DFT results

Bi2PdO4 (I4cm, #108) was studied in DFT-r2SCAN, where its colour CIELAB (L*) equals 55, its colour CIELAB (a*) equals -1, its colour CIELAB (b*) equals 3 and its colour CIELAB (C*) equals 3.
Zr2AgAuHg4 (Amm2) was studied in SOGGA, where its volume equals 19.5 Å³/atom.